First-principles data

crystal  space group  functional  bulk interlayer spacing [Å]  shortest interlayer contact [Å]
VTe3  #63  r²SCAN+rVV10  6.76  3.98